TiVInC [P-6m2] / vdW-DF3-opt2 / density of states within about 0.2 eV of the Fermi level: 0.647 states/eV per atom
TaMnNi5Rh [Pmmm], +1.6% uniaxial strain along [010] / GGA-PBEsol / density of states within about 0.2 eV of the Fermi level: 0.749 states/eV per atom / spin polarisation near the Fermi level: 8.92 % / largest spin moment on one atom: 3.318 μB / energy relative to the unstrained cell: 2.391 meV/atom / uniaxial stress, positive in tension: 4.136 GPa
GeSiC [Ima2], at 1.5 GPa / r²SCAN / density of states within about 0.2 eV of the Fermi level: 0.361 states/eV per atom
Hf3N2 [R-3c], (10-11) face, 9.1 Å film / MS-PBEl / density of states within about 0.2 eV of the Fermi level: 0.511 states/eV per atom
TaNbRuCu [P2/m] / HSE06 / density of states within about 0.2 eV of the Fermi level: 0.490 states/eV per atom / mean Fermi velocity: 5.991 10⁵ m/s
HfPt2Se5Te [P3m1] / rVV10 / density of states within about 0.2 eV of the Fermi level: 0.189 states/eV per atom / shear modulus (Hill average): 24.31 GPa / Young's modulus (Hill average): 61.10 GPa / elastic constant C11: 126.5 GPa / elastic constant C12: 37.69 GPa / elastic constant C13: 23.83 GPa
LaWN2 [P4/mmm] / vdW-DF-C09 / density of states within about 0.2 eV of the Fermi level: 0.340 states/eV per atom / mean Fermi velocity: 6.623 10⁵ m/s
Mn2Ge [P63/mmc], +3% shear strain between [0001] and [11-20] / r²SCAN / density of states within about 0.2 eV of the Fermi level: 0.500 states/eV per atom / spin polarisation near the Fermi level: -23.06 % / largest spin moment on one atom: 3.459 μB / energy relative to the unstrained cell: 2.105 meV/atom / shear stress: 1.639 GPa
NiCuTe [P4/nmm], (001) face, 5.8 Å film / HSE06 / density of states within about 0.2 eV of the Fermi level: 0.426 states/eV per atom
CrC2 [P6/mmm], on the lattice of CrB2 / LDA / density of states within about 0.2 eV of the Fermi level: 0.792 states/eV per atom / mean Fermi velocity: 4.036 10⁵ m/s / spin polarisation near the Fermi level: 31.63 % / largest spin moment on one atom: 1.518 μB / magnetocrystalline anisotropy (positive for an easy axis): -0.017 meV/atom / magnetocrystalline anisotropy per volume (positive for an easy axis): -0.374 MJ/m³
BaIn2Ga2 [I4/mmm], at 4 GPa / MS1 / density of states within about 0.2 eV of the Fermi level: 0.209 states/eV per atom
Pt3Sn [P63/mmc], on the lattice of Ni3Sn / revTPSS (remark: doubtful) / density of states within about 0.2 eV of the Fermi level: 0.394 states/eV per atom